r2SCAN meta-GGA predicts that trigonal ZnHg2S3 (No. 156) (remark: signs depend on the cell's orientation) has a piezoelectric strain coefficient (d15) of -10.9 pC/N, a piezoelectric strain coefficient (d22) of -7.6 pC/N, a piezoelectric strain coefficient (d31) of -5.1 pC/N and a piezoelectric strain coefficient (d33) of 8.7 pC/N. SevenNet-0 (machine-learned potential) gives tetragonal Sn2NbTiAs2 (No. 99) a lowest optical phonon at the zone centre (negative if imaginary) of 58.40 cm⁻¹. r²SCAN+rVV10 predicts that tetragonal Au4BaSb4 (No. 86) has a nearest neighbours (Au–Sb) of 2.68 Å and a nearest neighbours (Ba–Sb) of 3.43 Å. HSE06 hybrid DFT gives orthorhombic Cd2Mg2CsAs3 (No. 47) a calculated band gap of 1.35 eV.